Computed values

Task: estimate the HSE06, on the structure from HSEsol, of the electrons alone, at long wavelengths result for ZrLiCsS₃ (space group Cmcm).
Answer: n (HSE06) 2.323 and Δn (HSE06) 0.445